{"formula": "orthorhombic LaCu5", "sg": "Cmcm", "xc": "PBE", "unit-cell volume [Å³]": 392.2, "number of formula units Z": 4}
{"formula": "HfSnPtS6", "sg": "P3m1", "xc": "vdW-DF3-opt2", "unit-cell volume [Å³]": 189.6, "number of atoms in the cell": 9}